Simulation summary

| formula | symmetry | theory | remark | highest phonon wavenumber at q = 0 (without LO–TO splitting) [cm⁻¹] |
|---|---|---|---|---|
| Sr4Sc4In3Ga | I4mm | DFT-PBEsol | without LO-TO splitting | 223 |